Computed values

Formula; Symmetry; Theory; Theoretical excess of the optical onset over the energy gap [eV]; Threshold energy for direct absorption of 10 per micrometer [eV]; Direct absorption coefficient at 589 nm [per μm]; η_max of an ideal 0.5 μm thick solar cell (direct transitions only) [%]
InSbS3; Pnma; r2SCAN+rVV10 shifted to the HSE06 gap; 0.16; 2.95; 0.00; 14.9